{"compound": "MnAg₅O₂", "space_group": "No. 166", "method": "DFT (r2SCAN)", "unit cell volume (hexagonal axes, 24 atoms) [Å³]": 353.5, "volume per atom [Å³]": 14.73}